{"compound": "Sc3Ir2PdSn3", "space_group": "P-62m", "method": "r²SCAN", "Sc 3d electron count per atom (filled states)": 1.9, "DOS-weighted average of E − EF over occupied Sc 3d states [eV]": -2.32, "Ir 5d electron count per atom (filled states)": 8.1, "DOS-weighted average of E − EF over occupied Ir 5d states [eV]": -2.67, "Pd 4d electron count per atom (filled states)": 9.3, "DOS-weighted average of E − EF over occupied Pd 4d states [eV]": -4.09}
{"compound": "ordered CdTe0.5Se0.5", "space_group": "P-4m2", "method": "HSE06 with spin–orbit coupling", "intrinsic Seebeck coefficient along the a axis at 600 K [μV/K]": -646, "intrinsic Seebeck coefficient along the a axis at 900 K [μV/K]": -428, "Seebeck tensor component Scc at 600 K without doping [μV/K]": -716, "Seebeck tensor component Scc at 900 K without doping [μV/K]": -473}
{"compound": "ScPd2In4", "space_group": "P4/mmm", "system": "(101) surface plane, terminated by half a plane of Sc, with In beneath", "method": "r²SCAN", "surface energy σ [J/m²]": 1.07}
{"compound": "Y2BiS", "space_group": "R-3m", "method": "r2SCAN+rVV10", "spectral position of the reflectivity minimum [nm]": 610, "reflectivity at the dip wavelength [%]": 31}
{"compound": "Ni7GaGe2", "space_group": "I4/mmm", "method": "r²SCAN", "plasma frequency ωp [eV]": 3.56, "rms band velocity at the Fermi level [×10⁵ m/s]": 3.84, "ρλ [×10⁻¹⁶ Ω m²]": 15.8, "plasma frequency along the direction where it is lowest [eV]": 3.36, "max. plasma freq. [eV]": 3.94, "resistivity–mean free path product along the best axis [×10⁻¹⁶ Ω m²]": 12.3}
{"compound": "Ba2SiSe4", "space_group": "P21/m", "system": "substitutional Br on the Se site, 2e Wyckoff site, (x, y, z) = (0.64, 0.25, 0.95)", "method": "r2SCAN+rVV10 with HSE06 band edges", "(+1/0) donor level above the valence band [eV]": 1.88, "(+1/0) donor level below the conduction band [eV]": 1.37, "(0/−1) acceptor level above the valence band [eV]": 2.02, "(0/−1) acceptor level below the conduction band [eV]": 1.23}
{"compound": "HgSiF6", "space_group": "R-3", "method": "r²SCAN", "avg. Bader charge (Hg) [e]": 1.46, "avg. Bader charge (Si) [e]": 3.42, "avg. Bader charge (F) [e]": -0.81}
{"compound": "ZrRu3N4", "space_group": "Cmmm", "system": "P = 12 GPa", "method": "r²SCAN", "cell volume per atom [Å³/atom]": 9.9}
{"compound": "Ba2Bi3", "space_group": "Immm", "system": "under biaxial strain of +1% in the (001) plane", "method": "GGA-PBEsol", "lowest zone-centre optic mode frequency (negative when imaginary) [1/cm]": 37.38}
{"compound": "Ba2YMn2F11", "space_group": "P32", "method": "r2SCAN+U", "electron DOS mass mde [m₀]": 0.43, "electron effective density of states (Nc) at 300 K [per cm³]": 7e+18, "ΔE to next CB (same spin) [eV]": 0.53, "opposite-spin CB edge relative to the overall CB minimum [eV]": 0.04, "hole DOS effective mass [m₀]": 12, "VB effective density of states at 300 K [per cm³]": 1.1e+21}
{"compound": "Mn2NF", "space_group": "Cmmm", "method": "r²SCAN", "remark": "the magnetic order is undecided", "maximum atomic magnetic moment μ_max [Bohr magnetons]": 4.13, "magnetization [T]": 0.09, "spin polarization ratio at the Fermi energy (absolute value) [%]": 34, "energy change from FM to the most stable non-FM ordering [meV per magnetic atom]": -155}
{"compound": "Cu2NiF5", "space_group": "Cmcm", "method": "r2SCAN+U", "shortest Ni–F bond length [Å]": 1.94, "shortest Cu–F bond length [Å]": 2.00}
{"compound": "3R-WSe2", "method": "Meep, on r2SCAN with the gap of HSE06", "extinction ratio of the wire-grid polariser at a wavelength of 365 nm [dB]": 39.1, "wire grid polarizer transmission (365 nm) [%]": 59}
{"compound": "β-SbO2", "space_group": "C2/c", "system": "O vacancy, 8f site at (0.19, 0.45, 0.68)", "method": "DD-RSH-CAM", "(+2/0) transition level above the valence band [eV]": 2.30, "(+2/0) transition level below the conduction band [eV]": 1.94, "(0/−1) acceptor level above the valence band [eV]": 2.91, "(0/−1) acceptor level below the conduction band [eV]": 1.33, "(−1/−2) double acceptor level above the valence band [eV]": 2.96, "(−1/−2) double acceptor level below the conduction band [eV]": 1.28}
{"compound": "YRh2Zn", "space_group": "P4/mmm", "method": "r²SCAN", "Y 4d PDOS at EF (states/eV/Y atom)": 0.29, "Rh 4d PDOS at EF (states/eV/Rh atom)": 0.40, "Zn 3d PDOS at EF (states/eV/Zn atom)": 0.005}
{"compound": "Zr (0001) [P63/mmc]/SnO (001) [P4/nmm] stack", "method": "r2SCAN+rVV10", "remark": "this method failed a lab check: work of separation", "work of separation per unit area [J/m²]": 1.57}
{"compound": "Ba2WO3F4", "space_group": "Cc", "system": "neutral W vacancy, W-rich", "method": "r²SCAN", "energy of formation [eV]": 13.54}
{"compound": "antiperovskite Ca3SnO", "space_group": "Pm-3m", "method": "GAM", "calculated electronic band gap [eV]": 0.00}
{"compound": "diamond cubic Si", "space_group": "Fd-3m", "system": "substitutional Sb dopant next to a substitutional Zn dopant", "method": "HSE", "Eb for (Sb(Si)-Zn(Si))^0 from Sb(Si)^+1 + Zn(Si)^-1 (> 0 is attractive) [eV]": 0.88, "Eb for (Sb(Si)-Zn(Si))^-1 from Sb(Si)^+1 + Zn(Si)^-2 (> 0 is attractive) [eV]": 1.20}
{"compound": "CrRuO4", "space_group": "I41md", "method": "r2SCAN+U", "avg. Bader charge (Cr) [e]": 1.97, "avg. Bader charge (Ru) [e]": 2.11, "avg. Bader charge (O) [e]": -1.02}
{"compound": "BaTi2O5", "space_group": "Pnma", "system": "substitutional N on the O site, 4c site at fractional coordinates (0.33, 0.25, 0.07), growth optimized for forming this defect", "method": "r2SCAN with HSE06 band edges", "remark": "further charges may be stable", "formation energy E_f of the defect with charge +3 for a Fermi level at the top of the valence band [eV]": -2.66, "formation energy E_f of the defect with charge +2 for a Fermi level at the top of the valence band [eV]": -0.95, "formation energy E_f of the defect with charge +1 for a Fermi level at the top of the valence band [eV]": 0.55, "formation energy E_f of the defect with charge 0 for a Fermi level at the top of the valence band [eV]": 2.36, "formation energy E_f of the defect with charge -1 for a Fermi level at the top of the valence band [eV]": 4.36}
{"compound": "Lu2TiO5", "space_group": "Pnma", "method": "r²SCAN", "vibrational free energy at 50 K [meV/atom]": 65, "vibrational free energy at 100 K [meV/atom]": 64, "vibrational free energy at 200 K [meV/atom]": 54, "vibrational free energy at 298 K [meV/atom]": 37, "vibrational free energy at 600 K [meV/atom]": -51, "vibrational free energy at 1000 K [meV/atom]": -223}
{"compound": "Cd2(SO4)(OH)2", "space_group": "C2/c", "system": "substitutional N on the O site, 8f site at (0.11, 0.42, 0.41)", "method": "r2SCAN with HSE06 band edges", "full width at half maximum of the emission band at 300 K for hole capture at charge -1 [eV]": 0.67}
{"compound": "KCr21S36", "space_group": "P-3m1", "method": "r²SCAN", "surface area fraction of the dominant form on the equilibrium crystal shape [%]": 78, "particle flatness (Wulff model)": 7.94, "Wulff shape elongation": 1, "formation energy at a particle size of 5 nm [eV per atom]": -0.878}
{"compound": "CoNi2", "space_group": "C2/m", "method": "r²SCAN", "magnetization [T]": 1.19, "DOS spin polarization at EF [%]": -76}
{"compound": "RbCuPdSe5", "space_group": "P21/m", "method": "r²SCAN", "calculated smallest direct gap [eV]": 1.18}
{"compound": "KBr2F", "space_group": "P4/mmm", "method": "HSE", "calculated smallest direct gap [eV]": 2.65, "calculated SOC-corrected band gap [eV]": 2.46}
{"compound": "TiCd", "space_group": "P4/nmm", "method": "r²SCAN", "spectral position of the reflectivity minimum [nm]": 440, "reflectivity at the dip wavelength [%]": 52}
{"compound": "MgNi9Sb2", "space_group": "P4/mmm", "method": "r2SCAN with spin–orbit coupling", "total spin magnetisation (μ₀M_spin) [T]": 0.07}
{"compound": "PdGeS", "space_group": "Pca21", "system": "electron carriers", "method": "HSE06 with spin–orbit coupling", "(PF/τ)_max (600 K, abs(S) ≥ 100 μV/K) [×10¹⁰ W/(m K² s)]": 22, "(PF/τ)_max (900 K, abs(S) ≥ 100 μV/K) [×10¹⁰ W/(m K² s)]": 47}
{"compound": "ordered Zn0.5Cd0.5S", "space_group": "P4/mmm", "system": "(3,3) superlattice", "method": "r²SCAN", "cell volume per atom [Å³/atom]": 18.4}
{"compound": "Ag3VSe3S", "space_group": "R3m", "system": "Ag vacancy", "method": "r2SCAN+rVV10 with HSE06 band edges", "(0/−1) acceptor level above the valence band [eV]": 0.20, "(0/−1) acceptor level below the conduction band [eV]": 1.35}